DFT results

copper magnesium tin selenide (Cu2MgSnSe4) [I-42m]; the study of doping limits (r2SCAN, against HSE06's band edges); p-type doping limit above the valence-band top: 0.20 eV; n-type doping limit below the conduction-band bottom: 0.25 eV
copper beryllium phosphide (CuBeP) [P4/nmm]; the study of doping limits (r2SCAN, against HSE06's band edges); p-type doping limit above the valence-band top: -0.44 eV; n-type doping limit below the conduction-band bottom: 1.23 eV
magnesium indium telluride (MgIn2Te4) [R-3m]; the study of doping limits (r2SCAN+rVV10, against HSE06's band edges); p-type doping limit above the valence-band top: 0.44 eV; n-type doping limit below the conduction-band bottom: -0.02 eV
Hf2N2Te [P42/mmc]; the study of doping limits (r2SCAN, against HSE06's band edges); p-type doping limit above the valence-band top: -0.59 eV; n-type doping limit below the conduction-band bottom: 0.01 eV
Mg2GaPN4 [Pc]; the study of doping limits (r2SCAN, against HSE06's band edges); p-type doping limit above the valence-band top: 1.47 eV; n-type doping limit below the conduction-band bottom: 1.68 eV; higher doping limit: 1.68 eV
MgAl2GeP4 [I-4]; the study of doping limits (r2SCAN, against HSE06's band edges); p-type doping limit above the valence-band top: 1.12 eV; n-type doping limit below the conduction-band bottom: 0.51 eV; lower doping limit: 0.51 eV